Computed values

Calculations on C8H7N3O2 in P-1 with r2SCAN+rVV10 yield an occupation n_2p per C atom of 2.6, a barycentre of the filled part of the C 2p band referenced to the valence band edge Ev of -5.36 eV, an occupation n_1s per H atom of 0.7, a barycentre of the filled part of the H 1s band referenced to the valence band edge Ev of -5.73 eV, an occupation n_2p per O atom of 4.4 and a barycentre of the filled part of the O 2p band referenced to the valence band edge Ev of -4.70 eV.

Calculations on Au5Hf in Cmmm with DFT-r2SCAN yield a bare intraband plasma frequency ħω_p of 5.39 eV, a lowest principal unscreened plasma frequency of 4.35 eV, a lowest plasmon energy of 11.41 eV, a −ε1/ε2 at 633 nm of 0.07, an opaque-surface solar absorptance α_sol of 40 % and a daylight transmission at 10 nm thickness of 34 %.